WF4 (space group Fmmm) / r2SCAN+U / largest site-resolved magnetic moment: 0.87 Bohr magnetons / magnetization: 0.00 T / energy gain of the FM state over the most stable alternative spin configuration: -59 meV per magnetic atom
cubic BAs (space group F4̄3m), under 12 GPa / GW (G0W0@PBEsol) / theoretical VBM–CBM gap: 1.69 eV [measured: BAs (cubic, F-43m) at ambient pressure: band gap 1.81 eV]
monoclinic Sr₂SiS₄ (space group P2₁) / r2SCAN+rVV10 / D_calc: 3.26 g/cm³ / crystal binding energy relative to isolated atoms: 4.84 eV per atom [measured: Sr2SiS4 (monoclinic, P21/m): density 3.18 g/cm³ (direct density measurement)]
hexagonal CaLaNi₁₀ (space group P6/mmm), u: 7.8, double counting: fixed, kelvin: 600 / PBEsol+DMFT at 600 K with U = 7.8 eV and a fixed double counting / magnetic-ion share of the DMFT DOS at the gap edge where that share is smaller (0 if gapless or if a wide band sets the gap): 0.0 %
tetragonal LiNi₃O₄ (space group I4/mmm) / r²SCAN / D_calc: 5.97 g/cm³ / energy relative to competing phases: 33 meV atom⁻¹ / crystal binding energy relative to isolated atoms: 4.69 eV per atom / DOS at the Fermi level: 0.14 per eV per atom
Ga2S3 (space group C2/m) / r²SCAN / D_calc: 4.018 g/cm³ / average nearest-neighbor distance: 2.302 Å / a-axis lattice constant: 15.68 Å / length of lattice vector b: 3.635 Å / length of lattice vector c: 7.002 Å / lattice parameter β (conventional cell): 102.6 ° [measured: Ga2S3 (Cc): density 3.65 g/cm³ (298 K)]
U5AlC3 (space group R-3m) / r²SCAN / theoretical VBM–CBM gap: 0.00 eV
cubic ScNiAs (space group F4̄3m) / TASK / TASK-calculated energy separation between the lowest direct gap and the fundamental gap: 0.73 eV
tetragonal Na₄HgCd₂Ga (space group P4̄m2), NSP calculation / r²SCAN / D_calc: 5.38 g/cm³ / crystal binding energy relative to isolated atoms: 1.36 eV per atom / DOS at the Fermi level: 0.34 per eV per atom
tetragonal NaLi₄La₃ (space group P4/mmm) / r²SCAN / D_calc: 3.35 g/cm³ / crystal binding energy relative to isolated atoms: 2.36 eV per atom / DOS at the Fermi level: 0.859 per eV per atom
rock-salt BaS (space group Fm-3m), at 0.5 GPa / LDA / theoretical min. direct gap: 1.958 eV [measured: BaS (NaCl structure, Fm-3m) at ambient pressure: smallest direct gap 3.94 eV (2 K, at X)]
cubic Ag₃TaS₄ (space group P4̄3m) / r2SCAN+rVV10 / D_calc: 4.83 g/cm³ / energy relative to competing phases: 34 meV atom⁻¹ / crystal binding energy relative to isolated atoms: 4.28 eV per atom
Zr5AlSb2 (space group I4/mcm) / r2SCAN+rVV10 / spin polarization of the current (negative for minority spin): 0.0 % / RMS Fermi velocity v_F,rms: 3.49 10⁵ m/s / smallest principal plasma frequency: 1.88 eV / resistivity–mean free path product: 24.8 10⁻¹⁶ Ω m² / best-axis resistivity scaling figure of merit ρ_0 × λ: 13.2 10⁻¹⁶ Ω m² / worst-axis ρλ product: 44.0 10⁻¹⁶ Ω m²
CrU2N3 (space group Immm), no spin / r²SCAN / average volume per atom: 12.3 Å3/atom
B3N2P (space group I-4m2) / GLLB-SC / theoretical min. direct gap: 2.354 eV
LiIrSiO4 (space group Imma) / r²SCAN / average volume per atom: 10.0 Å3/atom
rhombohedral LuInSe₂ (space group R3̄m) / rev-vdW-DF2 / D_calc: 6.83 g/cm³ / energy relative to competing phases: -8 meV atom⁻¹
orthorhombic ScOCl (space group Pmmn) / DD-r2SCANH / DD-r²SCANH E_g(min. direct) − E_g(fundamental): 0.00 eV
tetragonal TaO(AsO₄) (space group P4/n) / PBE / D_calc: 6.12 g/cm³ / energy relative to competing phases: 36 meV atom⁻¹ / crystal binding energy relative to isolated atoms: 5.81 eV per atom
monoclinic Mn₃Al₈O₁₈ (space group P2/c) / r2SCAN+U (remark: the magnetic order is undecided) / largest site-resolved magnetic moment: 2.60 Bohr magnetons / magnetization: 0.14 T / energy gain of the FM state over the most stable alternative spin configuration: -8 meV per magnetic atom
(110) CsCl-type RuAl surface, thickness t = 6.3 Å / PBE / DOS near E_F (about ±0.2 eV): 0.946 states/eV per atom
B2 LaMg / PBE / formation energy: -0.12 eV per atom [measured: formation enthalpy -24.3 kJ/mol (298 K)]
orthorhombic Sr₂PdO₃ (space group Immm) / r²SCAN / theoretical minimum vertical gap between the valence and conduction bands: 0.92 eV
rhombohedral FeV(BO₃)₂ (space group R3̄) / PBE / D_calc: 4.07 g/cm³ / energy relative to competing phases: 64 meV atom⁻¹ / crystal binding energy relative to isolated atoms: 6.21 eV per atom / DOS at the Fermi level: 0.54 per eV per atom